First-principles data

Task: estimate the r²SCAN result for Zr2CuC (Cmcm).
Answer: elastic stiffness C11 281 GPa, elastic stiffness C12 97.0 GPa, elastic stiffness C13 80.1 GPa, elastic stiffness C22 247 GPa, elastic stiffness C23 84.7 GPa and elastic stiffness C33 324 GPa

Task: estimate the r²SCAN result for y-Y2Si2O7.
Answer: elastic stiffness C46 -15.6 GPa

Task: estimate the r²SCAN result for Sc6CP2Se3 (C2/m).
Answer: elastic stiffness C46 -5.2 GPa

Task: estimate the r2SCAN+U result for MgVP2O7 (C2).
Answer: elastic stiffness C11 259 GPa, elastic stiffness C12 56.4 GPa, elastic stiffness C13 89.5 GPa, elastic stiffness C22 206 GPa, elastic stiffness C23 116 GPa and elastic stiffness C33 210 GPa

Task: estimate the r²SCAN result for HfNi2Ga5 (I4/mmm).
Answer: elastic stiffness C11 224 GPa, elastic stiffness C12 70.1 GPa, elastic stiffness C13 92.5 GPa, elastic stiffness C33 216 GPa, elastic stiffness C44 76.9 GPa and elastic stiffness C66 67.5 GPa

Q: What does r²SCAN give for Ba5Nb2O9(O2) (C2/c)?
A: The elastic stiffness C11 is 121 GPa, the elastic stiffness C12 is 57.3 GPa, the elastic stiffness C13 is 55.1 GPa, the elastic stiffness C22 is 118 GPa, the elastic stiffness C23 is 54.8 GPa and the elastic stiffness C33 is 198 GPa.

Q: What does r²SCAN give for BaCuCrSe3 (P21/m)?
A: The elastic stiffness C44 is 32.5 GPa, the elastic stiffness C55 is 25.1 GPa, the elastic stiffness C66 is 43.5 GPa, the elastic stiffness C15 is -10.1 GPa, the elastic stiffness C25 is -3.3 GPa and the elastic stiffness C35 is 8.6 GPa.

Task: estimate the r2SCAN+U result for CaSc2MoO6 (P1).
Answer: elastic stiffness C24 4.6 GPa, elastic stiffness C25 -4.5 GPa, elastic stiffness C26 -4.6 GPa, elastic stiffness C34 -4.4 GPa, elastic stiffness C35 -1.2 GPa and elastic stiffness C36 1.1 GPa

Q: What does r²SCAN give for Mn2Pd9Bi (P4/mmm)?
A: The elastic stiffness C11 is 201 GPa, the elastic stiffness C12 is 134 GPa, the elastic stiffness C13 is 134 GPa, the elastic stiffness C33 is 190 GPa, the elastic stiffness C44 is 66.5 GPa and the elastic stiffness C66 is 68.2 GPa.

Task: estimate the r²SCAN result for YRhSi2 (R-3m).
Answer: elastic stiffness C11 250 GPa, elastic stiffness C12 152 GPa, elastic stiffness C13 67.5 GPa, elastic stiffness C33 172 GPa, elastic stiffness C44 63.5 GPa and elastic stiffness C14 37.1 GPa

Q: What does r²SCAN give for NbMnCoGa (I-4m2)?
A: The elastic stiffness C11 is 272 GPa, the elastic stiffness C12 is 51.2 GPa, the elastic stiffness C13 is 109 GPa, the elastic stiffness C33 is 239 GPa, the elastic stiffness C44 is 100 GPa and the elastic stiffness C66 is 35.6 GPa.

Q: What does r2SCAN+U give for Fe3Cr2Ti(PO4)6 (P1)?
A: The elastic stiffness C11 is 198 GPa, the elastic stiffness C12 is 124 GPa, the elastic stiffness C13 is 92.7 GPa, the elastic stiffness C22 is 198 GPa, the elastic stiffness C23 is 111 GPa and the elastic stiffness C33 is 211 GPa.

Q: What does r2SCAN+rVV10 give for Ca6Sb3P (P21/c)?
A: The elastic stiffness C44 is 18.2 GPa, the elastic stiffness C55 is 11.4 GPa, the elastic stiffness C66 is 20.3 GPa, the elastic stiffness C15 is -1.0 GPa, the elastic stiffness C25 is -4.2 GPa and the elastic stiffness C35 is 2.0 GPa.

Task: estimate the r²SCAN result for NiPt2 (I4/mmm).
Answer: elastic stiffness C11 409 GPa, elastic stiffness C12 148 GPa, elastic stiffness C13 202 GPa, elastic stiffness C33 308 GPa, elastic stiffness C44 118 GPa and elastic stiffness C66 81.0 GPa

Q: What does r2SCAN+rVV10 give for GaTeF (Pm)?
A: The elastic stiffness C44 is 21.8 GPa, the elastic stiffness C55 is 9.1 GPa, the elastic stiffness C66 is 24.4 GPa, the elastic stiffness C15 is -8.6 GPa, the elastic stiffness C25 is 1.2 GPa and the elastic stiffness C35 is -9.7 GPa.

Task: estimate the r²SCAN result for Pd2AgGa2 (P4/mbm).
Answer: elastic stiffness C11 188 GPa, elastic stiffness C12 110 GPa, elastic stiffness C13 120 GPa, elastic stiffness C33 195 GPa, elastic stiffness C44 56.2 GPa and elastic stiffness C66 38.2 GPa

Q: What does r²SCAN give for NiAs-type RhTe?
A: The elastic stiffness C11 is 188 GPa, the elastic stiffness C12 is 112 GPa, the elastic stiffness C13 is 102 GPa, the elastic stiffness C33 is 206 GPa and the elastic stiffness C44 is 33.2 GPa.

Q: What does r²SCAN give for PtCu4Ga (P-3m1) (remark: elastically unstable)?
A: The elastic stiffness C11 is 258 GPa, the elastic stiffness C12 is 132 GPa, the elastic stiffness C13 is 106 GPa, the elastic stiffness C33 is 338 GPa, the elastic stiffness C44 is 13.8 GPa and the elastic stiffness C14 is -32.0 GPa.

Task: estimate the r²SCAN result for KNO2 (Cm).
Answer: elastic stiffness C46 3.4 GPa

Task: estimate the r²SCAN result for La2Cu2Al3 (C2/m).
Answer: elastic stiffness C46 0.0 GPa

Q: What does r2SCAN+rVV10 give for KMgAs (P4/nmm)?
A: The elastic stiffness C11 is 75.7 GPa, the elastic stiffness C12 is 8.8 GPa, the elastic stiffness C13 is 18.3 GPa, the elastic stiffness C33 is 49.5 GPa, the elastic stiffness C44 is 13.7 GPa and the elastic stiffness C66 is 30.6 GPa.

Q: What does r²SCAN give for Ti2V2N3 (C2/m)?
A: The elastic stiffness C11 is 371 GPa, the elastic stiffness C12 is 135 GPa, the elastic stiffness C13 is 203 GPa, the elastic stiffness C22 is 458 GPa, the elastic stiffness C23 is 102 GPa and the elastic stiffness C33 is 413 GPa.

Q: What does r²SCAN give for LiAl(PO4)(OH) (P-1)?
A: The elastic stiffness C45 is 4.9 GPa, the elastic stiffness C46 is 10.3 GPa and the elastic stiffness C56 is 8.3 GPa.

Q: What does r2SCAN+U give for Ni2Ti3V(PO4)6 (P1)?
A: The elastic stiffness C45 is -7.0 GPa, the elastic stiffness C46 is 0.8 GPa and the elastic stiffness C56 is 5.6 GPa.

Task: estimate the r²SCAN result for LiSr2SiO4F (P21/m).
Answer: elastic stiffness C44 49.4 GPa, elastic stiffness C55 65.9 GPa, elastic stiffness C66 34.7 GPa, elastic stiffness C15 -13.9 GPa, elastic stiffness C25 -3.4 GPa and elastic stiffness C35 -34.5 GPa

Task: estimate the r²SCAN result for CuMnGaSe3 (Cm).
Answer: elastic stiffness C11 105 GPa, elastic stiffness C12 36.6 GPa, elastic stiffness C13 48.5 GPa, elastic stiffness C22 96.4 GPa, elastic stiffness C23 48.2 GPa and elastic stiffness C33 94.6 GPa

Q: What does r²SCAN give for Ca2MgAg3Sn4 (P-4m2)?
A: The elastic stiffness C11 is 69.2 GPa, the elastic stiffness C12 is 56.4 GPa, the elastic stiffness C13 is 40.0 GPa, the elastic stiffness C33 is 113 GPa, the elastic stiffness C44 is 23.8 GPa and the elastic stiffness C66 is 27.7 GPa.

Task: estimate the r²SCAN result for SrPdGe (P21/c).
Answer: elastic stiffness C44 28.6 GPa, elastic stiffness C55 30.8 GPa, elastic stiffness C66 22.3 GPa, elastic stiffness C15 -7.4 GPa, elastic stiffness C25 3.6 GPa and elastic stiffness C35 -10.5 GPa

Task: estimate the r²SCAN result for La2BiO5 (C2).
Answer: elastic stiffness C11 186 GPa, elastic stiffness C12 58.6 GPa, elastic stiffness C13 56.9 GPa, elastic stiffness C22 129 GPa, elastic stiffness C23 57.2 GPa and elastic stiffness C33 197 GPa

Q: What does r²SCAN give for SrNb6Sn6 (P6/mmm)?
A: The elastic stiffness C11 is 226 GPa, the elastic stiffness C12 is 81.6 GPa, the elastic stiffness C13 is 59.5 GPa, the elastic stiffness C33 is 189 GPa and the elastic stiffness C44 is 69.6 GPa.

Task: estimate the r²SCAN result for MgCdGe2P4 (I-4).
Answer: elastic stiffness C11 112 GPa, elastic stiffness C12 53.2 GPa, elastic stiffness C13 58.3 GPa, elastic stiffness C33 94.1 GPa, elastic stiffness C44 50.8 GPa and elastic stiffness C66 46.2 GPa

Q: What does r2SCAN+rVV10 give for BaCaNi (P21/m) (remark: elastically unstable)?
A: The elastic stiffness C11 is 21.2 GPa, the elastic stiffness C12 is 14.6 GPa, the elastic stiffness C13 is 11.5 GPa, the elastic stiffness C22 is 41.3 GPa, the elastic stiffness C23 is 5.2 GPa and the elastic stiffness C33 is 33.2 GPa.